| crystal | symmetry | theory | result |
|---|---|---|---|
| Cr4Ga6Se15 | #8 | r²SCAN | band centre from the valence band top (filled shells, Se 4p) -2.88 eV |
| CeCuGe | P63/mmc | r²SCAN | density 7.22 g/cm³ |